Simulation summary

With r2SCANh, of the electrons alone, at long wavelengths, we obtain for alpha-silver gallate (R-3m) a n_max − n_min of 0.100 and an index of refraction of 2.278.
Calculations on Cu3 Ta4 (P6/mmm) with SevenNet-l3i5 (machine-learned potential) yield a K0 of 178 GPa.
With DFT-r2SCAN, we obtain for LaSc3Co4Ge2Si2 (I4mm) a calculated energy band gap of 0.00 eV.
Calculations on Ag3 La1 O5 Sn1 (C2/m) with r2SCAN+rVV10 yield an atomic volume of 16.4 Å^3/atom.
With HISS, we obtain for Al1 As2 In3 P1 Sb1 (Cm) an average electron effective mass of 0.09 m0.
With r2SCAN+D3(BJ), we obtain for Ca2Bi2O7 (C2/m) (on the lattice of Ca2V2O7) a lowest zone-center optical phonon frequency (negative if imaginary) of -109.1 cm^-1.
Calculations on La2 Mg1 Pt2 (P4/mbm) with DFT-r2SCAN yield an EFG Vzz (La) of -6.22 ×10²¹ V/m², an absolute value of the nuclear quadrupole coupling constant of lanthanum of 31.0 MHz, a highest-frequency La NQR line of 6.64 MHz, an EFG Vzz (Mg) of 0.74 ×10²¹ V/m² and a Mg quadrupolar asymmetry parameter ηQ of 0.00.
Calculations on Cu4 In1 Mg4 Sn3 (P-43m) with DFT-r2SCAN yield a ρ_calc of 5.76 g/cm^3, a formation energy ΔEcp relative to the most competing phases of 13 meV atom⁻¹, a cohesive energy Ec of 3.05 eV atom⁻¹ and an electronic density of states at the Fermi level N(EF) of 0.33 per eV per atom.
With DFT-HSE06, we obtain for Al1 In1 N2 (Pmn2_1) a calculated energy band gap of 2.20 eV. Experimentally, Al0.5In0.5N (alloy, wurtzite, P63mc) has an optical gap of 2.56 eV (film, sputtered on sapphire, degenerate n-type 10^20-10^21 cm-3, Burstein-Moss shifted).
With DFT-r2SCAN, we obtain for Cu1 Mg1 Pt2 Ti2 Zn2 (P-4m2) an EFG Vzz (Zn) of -0.39 ×10²¹ V/m², an absolute value of the nuclear quadrupole coupling constant of zinc of 1.14 MHz and a highest-frequency Zn NQR line of 0.343 MHz.
With r2SCAN and HSE06, we obtain for Cu3 Nb2 O8 (P-1) an optical permittivity ε_opt of 4.76, a lattice contribution to the static dielectric constant of 10.0, an index of refraction of 2.18, a n_max − n_min of 0.250, a sub-gap reflectivity R of 0.138 and an electronic polarizability of 19.9 Å³ per formula unit.
With DFT-HSE06, we obtain for Ni2Mn3V(PO4)6 (P1) a calculated minimum direct band gap of 2.24 eV.
With DFT-PBEsol, we obtain for B4 Ta3 (Immm) (+1.5% axial strain along [001] at fixed cross-section) a DOS within ~0.2 eV of EF of 0.262 states/eV per atom, a strain-induced change in total energy of 4.075 meV atom⁻¹ and a stress along the uniaxial loading direction (positive for tension) of 8.439 GPa.
Calculations on Ba2 In1 O6 P1 (Fm-3m) with DFT-PBEsol yield a formation energy of -2.32 eV atom⁻¹.
With r2SCAN+rVV10, we obtain for Ca2 Cl6 In1 Li1 (R3) an energy separation ΔE to the next valence band of 1.60 eV.
Calculations on Co5 Pt1 (Cmmm) with DFT-r2SCAN yield a reflectance at 450 nm of 61 %, a reflectance at 550 nm of 64 %, a reflectance at 633 nm of 65 % and a reflectance at 650 nm of 66 %.
With DFT-r2SCAN, we obtain for Ba1 Pt2 Zn4 (P4_2/mnm) an absolute value of the nuclear quadrupole coupling constant of zinc of 20.0 MHz and a highest-frequency Zn NQR line of 5.88 MHz.
With DFT-r2SCAN, we obtain for Ba2Pd3AuIn4 (P-4m2) an EFG Vzz (Ba) of 0.67 ×10²¹ V/m², an absolute value of the nuclear quadrupole coupling constant of barium of 3.81 MHz and a highest-frequency Ba NQR line of 1.92 MHz.
With r2SCAN+rVV10 with HSE06 band edges, we obtain for MoS2 on BiOI a conduction band offset ΔEc (positive if lower in the bottom layer) of 0.616 eV.
With DFT-r2SCAN, we obtain for the Ti 2p core level of N4 Si1 Ti3 (Pm-3m) (reference: titanium, in space group 194) a core-level binding energy referenced to the Fermi level of 454.67 eV, a core-level ΔEb of 0.87 eV, a core-level shift in the initial-state approximation of 1.07 eV and a screening contribution to the core-level shift of -0.20 eV.
Calculations on holes in O9 Sr4 Ta2 (P6_3/m) with HSE06 + spin-orbit coupling (remark: The holes are so heavy that they may hop rather than move in bands, which the calculation assumes) yield a Seebeck coefficient S at T = 300 K and doping concentration 1e+18 cm⁻³ of 751 μV K⁻¹, a Seebeck coefficient S at T = 300 K and doping concentration 1e+19 cm⁻³ of 552 μV K⁻¹, a Seebeck coefficient S at T = 300 K and doping concentration 1e+20 cm⁻³ of 354 μV K⁻¹ and a Seebeck coefficient S at T = 300 K and doping concentration 1e+21 cm⁻³ of 156 μV K⁻¹.
With DFT-PBEsol, we obtain for Ca1 Ga1 In5 (P4/mmm) a lowest zone-center optical phonon frequency (negative if imaginary) of 46.39 cm^-1.
Calculations on arsenopyrite-type RuSbS with r2SCAN+rVV10 yield a shear elastic modulus of 99 GPa and an E-modulus of 243 GPa.
With PET-OMat-S (machine-learned potential), we obtain for LuScB2O6 (R-3) (-1% uniaxial strain along [0001]) a lowest zone-center optical phonon frequency (negative if imaginary) of 137.9 cm^-1.